GGA-PBEsol gives Co4Cu5 [I4/mmm] a cell volume of 196.3 Å³ and a number of atoms in the cell of 18. r2SCAN+rVV10 gives Ag2Cl3N [C2/m] a cell volume of 543.6 Å³ and a number of atoms in the cell of 24.